DFT results

formula	space group	system	theory	remark	result
Sr<sub>3</sub>AlSb<sub>3</sub>	Cmce	La<sub>Sr</sub> center, Wyckoff position 16g (0.18, 0.2, 0.87), chemical potential limit giving the lowest defect formation energy	r2SCAN+rVV10 with HSE06 band edges	further charges may be stable	formation energy with Fermi level in mid gap 0.31 eV
SrCaPb	Pnma	-	HSE06	-	computed least direct gap 0.64 eV
PdCoNi<sub>4</sub>	Pmmm	-	PBEsol	-	net magnetic moment 0.78 μB/atom
BiHgOS	C2	-	HSE06	-	computed least direct gap 2.53 eV; computed band gap with spin-orbit coupling 2.28 eV; computed least direct gap with spin-orbit coupling 2.46 eV
Ba2YVO6	Fm-3m	-	r2SCAN	-	vibrational free energy (50 K) 53 meV/atom; vibrational free energy (100 K) 50 meV/atom; vibrational free energy (200 K) 38 meV/atom; vibrational free energy (298 K) 16 meV/atom; vibrational free energy (600 K) -88 meV/atom; vibrational free energy (1000 K) -283 meV/atom
KLa<sub>2</sub>CuSe<sub>4</sub>	Cmcm	(1 3 0) surface	r2SCAN+rVV10	-	surface ionization energy 4.39 eV
Cs<sub>2</sub>Cu<sub>3</sub>PuCl<sub>12</sub>	C2/m	-	r2SCAN+U+rVV10	-	site moments (Pu) 3.86 μB
NASICON-type Na<sub>4</sub>Fe<sub>2</sub>(PO<sub>4</sub>)<sub>3</sub>	-	-	r2SCAN+U	-	Neel temperature 46 K; mean field temperature 199 K; Curie Weiss temperature 132 K; magnon bandwidth 42 meV; fastest magnon speed 2.1 km/s
Suzuki phase Na<sub>6</sub>CdCl<sub>8</sub>	-	-	an optimally tuned hybrid (PBE-based)	-	tuned share of exact exchange at short range 46.9 %; spread of the Wannier function that it's tuned on 4.14 Å²
Sc<sub>4</sub>AlC<sub>2</sub>Bi	P-6m2	-	r2SCAN	-	interband ε2 (0.5 eV) 14; interband ε2 (0.75 eV) 40; interband ε2 (1 eV) 28; interband ε2 (1.25 eV) 16; interband ε2 (1.5 eV) 13; interband ε2 (2 eV) 13
SrMgSi	Pnma	at T = 300 K	r2SCAN	-	frequency below which heat is carried in 100 nm grains (50%) 65 cm-1; frequency below which heat is carried in 100 nm grains (90%) 196 cm-1
cubic BAs	F-43m	Be on B's site next to interstitial H	HSE06	-	binding energy (positive if they attract) (Be_B(-1) + H_i(+1) → Be_B–H_i(0)) 1.02 eV; binding energy (positive if they attract) (Be_B(-1) + H_i(-1) → Be_B–H_i(-2)) -0.36 eV
CrMnRh<sub>4</sub>Ga<sub>2</sub>	P4/mmm	-	r2SCAN	-	states at the Fermi level 0.38 per eV per atom
SrCa<sub>8</sub>Sb<sub>6</sub>	R-3	-	r2SCAN+rVV10	-	hole mass (in the ab plane) 1.4 m_e; hole mass (along c) 0.22 m_e
Cd<sub>2</sub>Zn<sub>2</sub>Se<sub>3</sub>Te	R3m	Cu<sub>Cd</sub> center (site 1 of 2), sublattice concentration 1/8	r2SCAN	-	substitution energy 1.59 eV
Fe<sub>3</sub>Pb<sub>4</sub>	C2/m	-	PBEsol+DMFT	-	largest lasting moment of a d shell in the paramagnet 2.199 μB; largest instantaneous moment of a d shell 2.539 μB